First-principles data

Formula & Space group & System & Method & Conductivity effective mass m*$_{a}$ (300 K) [mₑ] & Transport effective mass along the b axis at room temperature [mₑ] & Conductivity effective mass along the c axis at room temperature [mₑ] \\
\hline
orthorhombic indium monosulfide & #58 & free carriers (electrons) & PBEsol on HSE06 bands & 0.72 & 0.23 & 0.48 \\